{"compound": "HfGaAl", "space_group": "No. 51", "method": "HISS", "unit cell volume (6 atoms) [Å³]": 103.0}
{"compound": "Ba3ZrTi2O9", "space_group": "No. 164", "method": "SevenNet-l3i5 (machine-learned potential)", "unit cell volume [Å³]": 207.6, "number of atoms in the cell": 15, "volume per atom [Å³]": 13.84}